Tl2Cu(SeO3)2 (C2/m); r²SCAN+U+rVV10; electrons per atom (filled shells, Se 4p) 2.1; band centre from the valence band top (filled shells, Se 4p) -5.34 eV; electrons per atom (filled shells, O 2p) 4.9; band centre from the valence band top (filled shells, O 2p) -3.26 eV
I41/a NbO2(101) on Fd-3m Si(111); r²SCAN+rVV10; shortest distance across 1.69 Å